Calculated properties

DFT (PBE) run on MgZr₂O₅ (space group Cmcm, no. 63) finished: unit cell volume = 439.7 Å³, number of formula units Z = 4
MACE-MPA-0 (machine-learned potential) run on FeCo (space group R-3m, no. 166) finished: unit cell volume (hexagonal axes, 6 atoms) = 69.97 Å³, volume per atom = 11.66 Å³
r2SCAN meta-GGA run on lithium hydrogen sulfide (LiHS) (space group P4₁22, no. 91) finished: unit cell volume = 188.8 Å³, number of formula units Z = 4
r2SCAN+rVV10 run on La₅Sb₄P (space group P6₃/mmc, no. 194) finished: unit cell volume = 671.0 Å³, number of atoms in the cell = 20
DFT (PBE) run on ZrSi3O8 (space group Fmm2) finished: unit cell volume = 1003 Å³, number of atoms in the cell = 48, volume per atom = 20.89 Å³
DFT (PBE) run on La2GeHI (space group R3m) finished: unit cell volume (hexagonal axes) = 407.6 Å³, number of formula units Z = 3
r2SCAN meta-GGA run on Pb₆Zn₂S₃Se₅ (space group Pm, no. 6) finished: unit cell volume = 439.7 Å³, number of formula units Z = 1
r2SCAN meta-GGA run on indium monotelluride (InTe) (space group Immm, no. 71) finished: unit cell volume = 240.7 Å³, number of atoms in the cell = 8